Formula; Symmetry; Case; Functional; Remark; Result
Zn4SiO6; P3; temperature: 300, bands: hse06, carriers: electrons, doping: 19; AMSET (r2SCAN's bands fitted to HSE06's, without spin-orbit coupling); -; "thermoelectric power from AMSET for 10¹⁹ electrons/cm³ at 300 K -154 μV K⁻¹; (S²σ)_max (n-type, T = 300 K, AMSET) 3.2 μW/(cm K²); n-type PF_max at 300 K (AMSET, best axis) 3.2 μW/(cm K²); AMSET n-type PF_best/PF_worst at 300 K and the optimal doping for the best axis 1.1; maximum n-type thermoelectric figure of merit at 300 K for an assumed κL 0.08"
Cs4AcPa3O12; Im-3m; -; r²SCAN; -; "Ac 6d projected DOS at the Fermi level (states/eV per Ac atom) 0.079; Ac 5f projected DOS at the Fermi level (states/eV per Ac atom) 0.068; Pa 6d projected DOS at the Fermi level (states/eV per Pa atom) 0.021; Pa 5f projected DOS at the Fermi level (states/eV per Pa atom) 0.17; O 2p projected DOS at the Fermi level (states/eV per O atom) 0.61"
La2MgCo; C2/m; -; r²SCAN; -; "unsigned quadrupole coupling constant (QCC) of Co 85.9 MHz; Co NQR frequency ν_NQR (highest line) 18.0 MHz"
hexagonal Zr2InN(0001) deposited on SiO2(101) [I-42d]; -; -; r2SCAN+rVV10 with HSE06 band edges; this method failed a lab check: a barrier's change between two metals on one substrate; "n-SBH 2.71 eV; p-SBH 5.12 eV"
SrMo3(BO3)4; P1; -; r2SCAN+U; -; "vibrational free energy F_vib at T = 50 K 97 meV atom⁻¹; vibrational free energy F_vib at T = 100 K 96 meV atom⁻¹; vibrational free energy F_vib at T = 200 K 89 meV atom⁻¹; vibrational free energy F_vib at T = 298 K 75 meV atom⁻¹; vibrational free energy F_vib at T = 600 K 5 meV atom⁻¹; vibrational free energy F_vib at T = 1000 K -140 meV atom⁻¹"
CaLaPt2Si2; P-3m1; -; r²SCAN; -; "density of states at the Fermi energy including spin-orbit interaction 0.69 per eV per atom; E_coh with spin-orbit coupling 5.35 eV atom⁻¹"
Rb2ThF6; P-62m; hole transport; r2SCAN with spin–orbit coupling; The holes are so heavy that they may hop rather than move in bands, which the calculation assumes; "S at carrier concentration 1e+18 cm⁻³ and T = 900 K 904 μV K⁻¹; S at carrier concentration 1e+19 cm⁻³ and T = 900 K 706 μV K⁻¹; S at carrier concentration 1e+20 cm⁻³ and T = 900 K 508 μV K⁻¹; S at carrier concentration 1e+21 cm⁻³ and T = 900 K 310 μV K⁻¹"
La2FeTe4; P-1; -; r2SCAN+rVV10; -; volume per atom 33.1 Å³/atom
Heusler ZrPd2Al; Fm-3m; +2% biaxial strain in the (001) plane; EAM (force field); -; volume per atom 17.9 Å³/atom
YSc2Zn9; R-3m; -; r²SCAN; -; "mean atoms-in-molecules (AIM) basin volume for Y 16.5 Å³; mean atoms-in-molecules (AIM) basin volume for Sc 12.4 Å³; mean atoms-in-molecules (AIM) basin volume for Zn 17.5 Å³"
ZnCo(HPO3)2·5H2O; P-1; -; r2SCAN+U shifted to the HSE06 gap; -; "RI (long-wavelength limit) 1.53; optical permittivity ε_opt 2.35; real part of the complex refractive index at 589 nm 1.54; optical anisotropy Δn in the long-wavelength limit 0.009; birefringence Δn at 589 nm 0.010; Abbe no. 66"
BiCrI6; C2; -; r2SCAN+U+rVV10; -; "in-plane electron mass 2.8 m₀; m*_DOS (electrons) 1.5 m₀; NC (300 K) 4.7e+19 per cm³; energy separation to the next conduction band of the same spin 0.15 eV; spin splitting between the conduction band edges 1.71 eV; effective mass of a hole (m*h) 1.6 m₀"
Na5ReO6; C2/m; -; r²SCAN; -; "single-axis rms displacement u_rms (Na, 0 K) 0.064 Å; single-axis rms displacement u_rms (Re, 0 K) 0.028 Å; single-axis rms displacement u_rms (O, 0 K) 0.055 Å"
Fe23B6 (010) surface; Cmmm; -; RPBE; -; RPBE-calculated nitrogen adsorption energy ΔE_N* -0.03 eV
Y3RhIr2Ga2Sn; Amm2; -; r²SCAN; -; ρλ product along the least favorable axis 31.5 ×10⁻¹⁶ Ω m²
ZrSe; P4/nmm; on the lattice of ZrS; DFT-LDA; doubtful; average Fermi velocity 4.661 10⁵ m/s